Simulation summary

DFT (PBE) predicts that trigonal Al₃PAs₂ (space group P3m1) has a unit cell volume of 136.0 Å³, a number of atoms in the cell of 6 and a volume per atom of 22.66 Å³. r2SCAN meta-GGA predicts that tetragonal BaAg₂AlSe₄ (space group I-42m) has a cell volume of 416.8 Å³ and a number of formula units Z of 2. HSE06 hybrid DFT predicts that KInS2 (space group R-3m) has a volume of the conventional unit cell (hexagonal axes, Z = 3) of 287.6 Å³. r2SCAN+rVV10 predicts that CuGe2Se4 (space group P-42m) has a cell volume V of 167.0 Å³, a number of formula units Z of 1 and a volume per atom of 23.86 Å³. r2SCAN meta-GGA gives tetragonal TiZnCd₂ (space group P4/mmm) a unit-cell volume (Z = 1) of 71.81 Å³. HSE06+D3(BJ) gives monoclinic NbO₂ (space group Cm) a cell volume V (6 atoms) of 70.79 Å³. r2SCAN meta-GGA predicts that rhombohedral YSi₂ (space group R-3m) has a cell volume V (hexagonal axes, Z = 6) of 362.7 Å³. DFT (PBE) predicts that KBF4 (space group Ama2) has a unit-cell volume of 404.4 Å³ and a number of formula units Z of 4. r2SCAN+D3(BJ) predicts that monoclinic AsS (space group C2/m) (remark: doubtful: it relaxed to a cell whose proportions differ from the given one's by over 8%) has a unit cell volume (Z = 4) of 194.2 Å³. SevenNet-l3i5 (machine-learned potential) predicts that monoclinic NaAuH₂O₂ (space group Pm) (remark: doubtful: it relaxed to a cell whose proportions differ from the given one's by over 8%) has a cell volume (6 atoms) of 75.52 Å³ and a volume per atom of 12.59 Å³. r2SCAN meta-GGA predicts that Hf3Zr2Ge3 (space group Cmcm) has a conventional cell volume (Z = 4) of 617.0 Å³ and a volume per atom of 19.28 Å³. DFT-LDA predicts that orthorhombic OsRh₃B₈ (space group Amm2) has a volume of the conventional unit cell of 213.1 Å³ and a number of atoms in the cell of 24.